Computed values

1. C<sub>10</sub>H<sub>11</sub>NO<sub>3</sub>S (P-1): r2SCAN+rVV10 average volume of carbon atoms by Bader partitioning 9.6 Å^3, average volume of hydrogen atoms by Bader partitioning 6.3 Å^3, average volume of oxygen atoms by Bader partitioning 17.1 Å^3, average volume of nitrogen atoms by Bader partitioning 15.5 Å^3, average volume of sulfur atoms by Bader partitioning 5.8 Å^3
2. In4SeS3 (Pmn21): r2SCAN+rVV10 m<sub>h</sub>* (∥ a) 0.73 m_0, effective mass of holes in the b direction 1.0 m_0, c-axis hole effective mass 2.6 m_0
3. Cd1 Hg1 S1 Te1 (P3m1), (11-20) plane strained biaxially by +1.5%, remaining dimensions unchanged: LDA (remark: without LO-TO splitting) highest-frequency Γ mode without LO–TO splitting 242 cm⁻¹
4. Hg2 Pt1 (P4/mmm): MS2 ΔE<sub>f</sub> -0.12 eV per atom; vs experiment: formation enthalpy = -0.0795 eV/atom
5. La1 Nb2 O8 Sc1 (I-4): PBEsol theoretical smallest valence-to-conduction band gap at the same k-point 3.577 eV
6. Au6 Mg1 Sn1 (P4/mmm): r2SCAN CIELAB lightness L* 87, a* value 4, CIELAB b* 7, C*<sub>ab</sub> 8
7. CsMgCrCl6 (P312): r2SCAN+U+rVV10 energy above hull (E<sub>hull</sub>) 37 meV atom⁻¹, crystal density 2.64 g cm⁻³
8. Ge1 Ir2 Mg2 (P4/mbm): r2SCAN real permittivity ε′ at 633 nm 13, Im(ε) at 633 nm 13
9. CaHfO3 (R-3), start: r²SCAN: G0W0 from r2SCAN minimum over k of E<sub>c</sub>(k) − E<sub>v</sub>(k) in r2SCAN-based G0W0 7.42 eV, lowest direct bandgap relative to the fundamental bandgap (one-shot GW from r2SCAN) 0.08 eV
10. Ge4 Lu6 O17 (P2/c), Lu diffusion via vacancies, ion charge: 3, path: the easiest that leads in all three directions: r2SCAN on a learned potential's paths 3D migration barrier 1.88 eV
11. Bi1 C1 La4 Te1 (Cmcm): r2SCAN+rVV10 V/N 30.4 A^3/atom
12. Y<sub>2</sub>(CN<sub>2</sub>)<sub>3</sub> (yttrium carbodiimide) (R-3c), Cu<sub>i</sub> defect: r2SCAN with HSE06 band edges (remark: further charges may be stable) zero-phonon line energy E<sub>ZPL</sub> for capture of a hole by the defect with charge -1 3.43 eV, Franck–Condon shift for hole capture at charge -1 1.22 eV, avg. phonon energy (h⁺ capture at q = -1) 47 meV, lower bound to the Huang-Rhys S factor for hole capture at a centre in charge state -1 25.8, classical energy barrier for hole capture by multiphonon emission at charge -1 1.01 eV, emission maximum assuming radiative hole capture by a center of charge -1 2.22 eV
13. GdYRu2Pd2 (Imm2), 1 + 1 superlattice: PBEsol ΔE<sub>f</sub> -0.49 eV per atom
14. Si1 W2 (I4/mcm): r2SCAN CIELAB lightness L* 77, a* value 0.00, CIELAB b* -1, C*<sub>ab</sub> 1
15. Al1 In1 Nd2 (P4/mmm): HSE06 (remark: doubtful: the cell isn't fully relaxed) theoretical band-gap energy 0.00 eV
16. MnPS<sub>3</sub> (manganese phosphorus trisulfide) (P-31m), T/K = 600: r2SCAN+rVV10 cutoff frequency for 50% of the phonon heat transport 42 cm⁻¹, cutoff frequency for 90% of the phonon heat transport 96 cm⁻¹